Calculated properties

At the r2SCAN level, orthorhombic La₃Cu₄Pb₄ (Immm) shows an atomic volume of 24.0 Å³/atom. According to r2SCAN, rhombohedral Na₂AgSn (R3m) has an atomic volume of 25.0 Å³/atom.